With rev-vdW-DF2, we obtain for Y(OH)2Br in P21/m a net magnetic moment per f.u. of 0.00 Bohr magnetons.
With RPBE, we obtain for Fe₂CoPt₂Mn₃ in C2/m (remark: another spin order may be lower) a net magnetic moment per f.u. of 18.15 Bohr magnetons.